triclinic La₅O₁₂Sc₂Y (P1, no. 1)
functional: SG4
m_e*: 0.69 m0

orthorhombic O₆Sr₃V (Cmc2₁, no. 36)
functional: DFT-r2SCAN
m_e*: 7.10 m0